DFT results

| Compound | Symmetry | Functional | Remark | Result |
|---|---|---|---|---|
| Se2S | P1, no. 1 | r²SCAN + SOC | The undoped crystal's own electrons and holes change the coefficient by 10 μV/K or more up to 10¹⁸ per cm³ at 900 K, and the second set's often at heavier doping and lower temperature too. Those values hang on the gap, and on giving electrons and holes the same relaxation time. r2SCAN usually makes a gap too narrow. HSE06 gives these bands a gap of 1.95 eV | 900 K thermoelectric power (TEP) without doping -555 μV K⁻¹ |
| Bi2In4S9 | P21/m | r²SCAN + SOC | - | thermoelectric power of the undoped crystal along its lowest-resistivity direction at 900 K -845 μV K⁻¹; undoped Seebeck coefficient along the second-best conducting direction at 900 K 277 μV K⁻¹ |
| WGe2 | Pnma, no. 62 | r²SCAN + SOC | The undoped crystal's own electrons and holes change the coefficient by 10 μV/K or more up to 10²¹ per cm³ at 300 K, up to 10²¹ at 600 K and up to 10²¹ at 900 K, and the second set's often at heavier doping and lower temperature too. Those values hang on the overlap, and on giving electrons and holes the same relaxation time. HSE06 gives these bands no gap | undoped c-axis Seebeck coefficient at 600 K -17 μV K⁻¹; undoped c-axis Seebeck coefficient at 900 K -34 μV K⁻¹ |
| cinnabar-type HgSe | P3221, no. 154 | r²SCAN + SOC | The undoped crystal's own electrons and holes change the coefficient by 10 μV/K or more up to 10¹⁸ per cm³ at 900 K, and the second set's often at heavier doping and lower temperature too. Those values hang on the gap, and on giving electrons and holes the same relaxation time. r2SCAN usually makes a gap too narrow. HSE06 gives these bands a gap of 1.40 eV | Seebeck coefficient along a at zero doping and T = 600 K -276 μV K⁻¹; Seebeck coefficient along a at zero doping and T = 900 K -219 μV K⁻¹; undoped c-axis Seebeck coefficient at 600 K -788 μV K⁻¹; undoped c-axis Seebeck coefficient at 900 K -541 μV K⁻¹ |
| ordered WSe1.5S0.5 | P-6m2, no. 187 | r²SCAN + SOC | The undoped crystal's own electrons and holes change the coefficient by 10 μV/K or more up to 10¹⁸ per cm³ at 600 K and up to 10¹⁹ at 900 K, and the second set's often at heavier doping and lower temperature too. Those values, of which some even have their sign reversed, hang on the gap, and on giving electrons and holes the same relaxation time. r2SCAN usually makes a gap too narrow. HSE06 gives these bands a gap of 0.77 eV | 300 K thermoelectric power (TEP) without doping -228 μV K⁻¹; 600 K thermoelectric power (TEP) without doping -108 μV K⁻¹; 900 K thermoelectric power (TEP) without doping -68 μV K⁻¹ |
| Pt2S3 | R-3m, no. 166 | r²SCAN + SOC | The undoped crystal's own electrons and holes change the coefficient by 10 μV/K or more up to 10²¹ per cm³ at 300 K, up to 10²¹ at 600 K and up to 10²¹ at 900 K, and the second set's often at heavier doping and lower temperature too. Those values hang on the overlap, and on giving electrons and holes the same relaxation time. r2SCAN can close a real gap. HSE06 gives these bands no gap | Seebeck coefficient along a at zero doping and T = 300 K 9 μV K⁻¹; Seebeck coefficient along a at zero doping and T = 600 K 18 μV K⁻¹; Seebeck coefficient along a at zero doping and T = 900 K 26 μV K⁻¹ |
| BaAuSe3 | P21/m, no. 11 | r²SCAN + SOC | The undoped crystal's own electrons and holes change the coefficient by 10 μV/K or more up to 10²¹ per cm³ at 300 K, up to 10²¹ at 600 K and up to 10²¹ at 900 K, and the second set's often at heavier doping and lower temperature too. Those values, of which some even have their sign reversed, hang on the overlap, and on giving electrons and holes the same relaxation time. r2SCAN can close a real gap. HSE06 gives these bands no gap | 300 K thermoelectric power (TEP) without doping 0 μV K⁻¹; 600 K thermoelectric power (TEP) without doping 1 μV K⁻¹; 900 K thermoelectric power (TEP) without doping 1 μV K⁻¹ |
| Bi2S3 | C2/m, no. 12 | HSE06 + SOC | - | 300 K thermoelectric power (TEP) without doping -503 μV K⁻¹; 600 K thermoelectric power (TEP) without doping -278 μV K⁻¹; 900 K thermoelectric power (TEP) without doping -202 μV K⁻¹ |
| B1 PbTe | - | r²SCAN + SOC | The undoped crystal's own electrons and holes change the coefficient by 10 μV/K or more up to 10¹⁸ per cm³ at 300 K, up to 10¹⁹ at 600 K and up to 10²⁰ at 900 K, and the second set's often at heavier doping and lower temperature too. Those values hang on the gap, and on giving electrons and holes the same relaxation time. r2SCAN usually makes a gap too narrow. HSE06 gives these bands a gap of 0.19 eV | 300 K thermoelectric power (TEP) without doping -29 μV K⁻¹; 600 K thermoelectric power (TEP) without doping -17 μV K⁻¹; 900 K thermoelectric power (TEP) without doping -1 μV K⁻¹ |
| Sb2Te2S | R-3m, no. 166 | r²SCAN + SOC | The undoped crystal's own electrons and holes change the coefficient by 10 μV/K or more up to 10¹⁸ per cm³ at 300 K, up to 10¹⁹ at 600 K and up to 10¹⁹ at 900 K, and the second set's often at heavier doping and lower temperature too. Those values hang on the gap, and on giving electrons and holes the same relaxation time. r2SCAN usually makes a gap too narrow. HSE06 gives these bands a gap of 0.15 eV | Seebeck coefficient along a at zero doping and T = 600 K -54 μV K⁻¹; Seebeck coefficient along a at zero doping and T = 900 K -34 μV K⁻¹; undoped c-axis Seebeck coefficient at 600 K 159 μV K⁻¹; undoped c-axis Seebeck coefficient at 900 K 212 μV K⁻¹ |
| OsSbSe | P21/c, no. 14 | r²SCAN + SOC | The undoped crystal's own electrons and holes change the coefficient by 10 μV/K or more up to 10¹⁸ per cm³ at 900 K, and the second set's often at heavier doping and lower temperature too. Those values hang on the gap, and on giving electrons and holes the same relaxation time. r2SCAN usually makes a gap too narrow. HSE06 gives these bands a gap of 1.63 eV | thermoelectric power of the undoped crystal along its lowest-resistivity direction at 600 K 285 μV K⁻¹; thermoelectric power of the undoped crystal along its lowest-resistivity direction at 900 K 134 μV K⁻¹; undoped Seebeck coefficient along the second-best conducting direction at 600 K 100 μV K⁻¹; undoped Seebeck coefficient along the second-best conducting direction at 900 K 3 μV K⁻¹; undoped Seebeck coefficient along the third-best conducting direction at 600 K -14 μV K⁻¹; undoped Seebeck coefficient along the third-best conducting direction at 900 K 43 μV K⁻¹ |
| SnTe2S6 | C2/m | r²SCAN + SOC | The undoped crystal's own electrons and holes change the coefficient by 10 μV/K or more up to 10¹⁸ per cm³ at 600 K and up to 10¹⁹ at 900 K, and the second set's often at heavier doping and lower temperature too. Those values hang on the gap, and on giving electrons and holes the same relaxation time. r2SCAN usually makes a gap too narrow. HSE06 gives these bands a gap of 1.13 eV | 600 K thermoelectric power (TEP) without doping -336 μV K⁻¹; 900 K thermoelectric power (TEP) without doping -188 μV K⁻¹ |
| Ca3Te2Se | Immm, no. 71 | r²SCAN + SOC | - | 900 K thermoelectric power (TEP) without doping -237 μV K⁻¹ |
| CaAl2Si2 | P-3m1 | HSE06 + SOC | - | Seebeck coefficient along a at zero doping and T = 300 K -53 μV K⁻¹; Seebeck coefficient along a at zero doping and T = 600 K -72 μV K⁻¹; Seebeck coefficient along a at zero doping and T = 900 K -79 μV K⁻¹; undoped c-axis Seebeck coefficient at room temperature 32 μV K⁻¹; undoped c-axis Seebeck coefficient at 600 K 76 μV K⁻¹; undoped c-axis Seebeck coefficient at 900 K 91 μV K⁻¹ |
| Li2La2Si3 | Cmcm, no. 63 | r²SCAN + SOC | The undoped crystal's own electrons and holes change the coefficient by 10 μV/K or more up to 10²⁰ per cm³ at 300 K, up to 10²¹ at 600 K and up to 10²¹ at 900 K, and the second set's often at heavier doping and lower temperature too. Those values, of which some even have their sign reversed, hang on the overlap, and on giving electrons and holes the same relaxation time. r2SCAN can close a real gap. HSE06 gives these bands no gap | undoped c-axis Seebeck coefficient at room temperature -11 μV K⁻¹; undoped c-axis Seebeck coefficient at 600 K -10 μV K⁻¹; undoped c-axis Seebeck coefficient at 900 K -6 μV K⁻¹ |
| Au2AsP2 | C2/m, no. 12 | r²SCAN + SOC | The undoped crystal's own electrons and holes change the coefficient by 10 μV/K or more up to 10²⁰ per cm³ at 300 K, up to 10²⁰ at 600 K and up to 10²⁰ at 900 K, and the second set's often at heavier doping and lower temperature too. Those values, of which some even have their sign reversed, hang on the overlap, and on giving electrons and holes the same relaxation time. r2SCAN can close a real gap. HSE06 gives these bands no gap | undoped Seebeck coefficient along the third-best conducting direction at room temperature 9 μV K⁻¹; undoped Seebeck coefficient along the third-best conducting direction at 600 K -17 μV K⁻¹; undoped Seebeck coefficient along the third-best conducting direction at 900 K -61 μV K⁻¹ |
| SmCdGa | P-62m, no. 189 | r²SCAN + SOC | The undoped crystal's own electrons and holes change the coefficient by 10 μV/K or more up to 10²⁰ per cm³ at 300 K, up to 10²¹ at 600 K and up to 10²¹ at 900 K, and the second set's often at heavier doping and lower temperature too. Those values, of which some even have their sign reversed, hang on the overlap, and on giving electrons and holes the same relaxation time. r2SCAN can close a real gap. In the DFT code and without spin-orbit coupling, HSE06 gives these bands no gap | Seebeck coefficient along a at zero doping and T = 300 K -4 μV K⁻¹; Seebeck coefficient along a at zero doping and T = 600 K -17 μV K⁻¹; Seebeck coefficient along a at zero doping and T = 900 K -27 μV K⁻¹; undoped c-axis Seebeck coefficient at room temperature -24 μV K⁻¹; undoped c-axis Seebeck coefficient at 600 K -31 μV K⁻¹; undoped c-axis Seebeck coefficient at 900 K -22 μV K⁻¹ |
| IrBi2 | P21/c, no. 14 | HSE06 + SOC | - | undoped Seebeck coefficient along the third-best conducting direction at room temperature 35 μV K⁻¹; undoped Seebeck coefficient along the third-best conducting direction at 600 K 34 μV K⁻¹; undoped Seebeck coefficient along the third-best conducting direction at 900 K 10 μV K⁻¹ |
| antifluorite K2PtCl6 | - | r²SCAN + SOC | - | 900 K thermoelectric power (TEP) without doping -766 μV K⁻¹ |
| high-temperature Ru2Ge3 | - | HSE06 + SOC | - | Seebeck coefficient along a at zero doping and T = 600 K 361 μV K⁻¹; Seebeck coefficient along a at zero doping and T = 900 K 232 μV K⁻¹; undoped c-axis Seebeck coefficient at 600 K 627 μV K⁻¹; undoped c-axis Seebeck coefficient at 900 K 414 μV K⁻¹ |
| AuInSnSe3 | Cmcm, no. 63 | HSE06 + SOC | - | Seebeck coefficient along a at zero doping and T = 300 K -550 μV K⁻¹; Seebeck coefficient along a at zero doping and T = 600 K -258 μV K⁻¹; Seebeck coefficient along a at zero doping and T = 900 K -147 μV K⁻¹; intrinsic Seebeck coefficient along the b axis at room temperature 612 μV K⁻¹; intrinsic Seebeck coefficient along the b axis at 600 K 238 μV K⁻¹; intrinsic Seebeck coefficient along the b axis at 900 K 151 μV K⁻¹ |
| Rb2GeSe3 | C2/m, no. 12 | r²SCAN + SOC | - | thermoelectric power of the undoped crystal along its lowest-resistivity direction at 900 K -614 μV K⁻¹; undoped Seebeck coefficient along the second-best conducting direction at 900 K -851 μV K⁻¹; undoped Seebeck coefficient along the third-best conducting direction at 900 K -511 μV K⁻¹ |
| ordered PtSe0.5S0.5 | P-4m2, no. 115 | HSE06 + SOC | - | 900 K thermoelectric power (TEP) without doping -153 μV K⁻¹ |
| CuBeGaSe3 | Cm | r²SCAN + SOC | The undoped crystal's own electrons and holes change the coefficient by 10 μV/K or more up to 10¹⁸ per cm³ at 900 K, and the second set's often at heavier doping and lower temperature too. Those values hang on the gap, and on giving electrons and holes the same relaxation time. r2SCAN usually makes a gap too narrow. HSE06 gives these bands a gap of 1.78 eV | 600 K thermoelectric power (TEP) without doping -495 μV K⁻¹; 900 K thermoelectric power (TEP) without doping -341 μV K⁻¹ |
| GeO | Pmn21 | r²SCAN + SOC | - | Seebeck coefficient along a at zero doping and T = 600 K -585 μV K⁻¹; Seebeck coefficient along a at zero doping and T = 900 K -445 μV K⁻¹; intrinsic Seebeck coefficient along the b axis at 600 K -142 μV K⁻¹; intrinsic Seebeck coefficient along the b axis at 900 K -99 μV K⁻¹; undoped c-axis Seebeck coefficient at 600 K 322 μV K⁻¹; undoped c-axis Seebeck coefficient at 900 K 234 μV K⁻¹ |
| LiYbAlF6 | P-31c, no. 163 | r²SCAN + SOC | The undoped crystal's own electrons and holes change the coefficient by 10 μV/K or more up to 10²¹ per cm³ at 300 K, up to 10²¹ at 600 K and up to 10²¹ at 900 K, and the second set's often at heavier doping and lower temperature too. Those values, of which some even have their sign reversed, hang on the overlap, and on giving electrons and holes the same relaxation time. r2SCAN can close a real gap; The holes are so heavy that they may hop rather than move in bands, which the calculation assumes | 300 K thermoelectric power (TEP) without doping -37 μV K⁻¹; 600 K thermoelectric power (TEP) without doping -51 μV K⁻¹; 900 K thermoelectric power (TEP) without doping -60 μV K⁻¹ |
| Hg3Se2S | Cc, no. 9 | r²SCAN + SOC | The undoped crystal's own electrons and holes change the coefficient by 10 μV/K or more up to 10¹⁹ per cm³ at 300 K, up to 10²⁰ at 600 K and up to 10²⁰ at 900 K, and the second set's often at heavier doping and lower temperature too. Those values, of which some even have their sign reversed, hang on the gap, and on giving electrons and holes the same relaxation time. r2SCAN can close a real gap. HSE06 gives these bands no gap | undoped Seebeck coefficient along the third-best conducting direction at room temperature -59 μV K⁻¹; undoped Seebeck coefficient along the third-best conducting direction at 600 K -46 μV K⁻¹; undoped Seebeck coefficient along the third-best conducting direction at 900 K -37 μV K⁻¹ |
| W3Se2S4 | P3m1, no. 156 | r²SCAN + SOC | The undoped crystal's own electrons and holes change the coefficient by 10 μV/K or more up to 10¹⁹ per cm³ at 900 K, and the second set's often at heavier doping and lower temperature too. Those values hang on the gap, and on giving electrons and holes the same relaxation time. r2SCAN usually makes a gap too narrow. HSE06 gives these bands a gap of 1.06 eV | 600 K thermoelectric power (TEP) without doping -210 μV K⁻¹; 900 K thermoelectric power (TEP) without doping -174 μV K⁻¹ |
| Sb2SeS2 | C2/m | HSE06 + SOC | - | thermoelectric power of the undoped crystal along its lowest-resistivity direction at 900 K -280 μV K⁻¹; undoped Seebeck coefficient along the second-best conducting direction at 900 K -80 μV K⁻¹; undoped Seebeck coefficient along the third-best conducting direction at 900 K -460 μV K⁻¹ |
| marcasite-type RuAs2 | Pnnm | r²SCAN + SOC | The undoped crystal's own electrons and holes change the coefficient by 10 μV/K or more up to 10¹⁸ per cm³ at 600 K and up to 10²⁰ at 900 K, and the second set's often at heavier doping and lower temperature too. Those values hang on the gap, and on giving electrons and holes the same relaxation time. r2SCAN usually makes a gap too narrow. HSE06 gives these bands a gap of 0.97 eV | 300 K thermoelectric power (TEP) without doping 313 μV K⁻¹; 600 K thermoelectric power (TEP) without doping 92 μV K⁻¹; 900 K thermoelectric power (TEP) without doping 21 μV K⁻¹ |
| InBi | P4/nmm, no. 129 | HSE06 + SOC | - | Seebeck coefficient along a at zero doping and T = 300 K 36 μV K⁻¹; Seebeck coefficient along a at zero doping and T = 600 K 43 μV K⁻¹; Seebeck coefficient along a at zero doping and T = 900 K 40 μV K⁻¹; undoped c-axis Seebeck coefficient at room temperature 35 μV K⁻¹; undoped c-axis Seebeck coefficient at 600 K 50 μV K⁻¹; undoped c-axis Seebeck coefficient at 900 K 53 μV K⁻¹ |
| Na6WP4 | P63mc | r²SCAN + SOC | The undoped crystal's own electrons and holes change the coefficient by 10 μV/K or more up to 10¹⁸ per cm³ at 900 K, and the second set's often at heavier doping and lower temperature too. Those values hang on the gap, and on giving electrons and holes the same relaxation time. r2SCAN usually makes a gap too narrow. HSE06 gives these bands a gap of 1.80 eV | 900 K thermoelectric power (TEP) without doping -79 μV K⁻¹ |